r2SCAN + spin-orbit coupling run on CsAlF4·2H2O (C2/c), holes (remark: The holes are so heavy that they may hop rather than move in bands, which the calculation assumes) finished: Seebeck coefficient at 600 K (doping 1e+18 per cm³) = 826 μV/K, Seebeck coefficient at 600 K (doping 1e+19 per cm³) = 628 μV/K, Seebeck coefficient at 600 K (doping 1e+20 per cm³) = 430 μV/K, Seebeck coefficient at 600 K (doping 1e+21 per cm³) = 232 μV/K
HSE06 + spin-orbit coupling run on ZnLa2O4 (C2/m), holes finished: Seebeck coefficient at 600 K (doping 1e+18 per cm³) = 794 μV/K, Seebeck coefficient at 600 K (doping 1e+19 per cm³) = 596 μV/K, Seebeck coefficient at 600 K (doping 1e+20 per cm³) = 398 μV/K, Seebeck coefficient at 600 K (doping 1e+21 per cm³) = 203 μV/K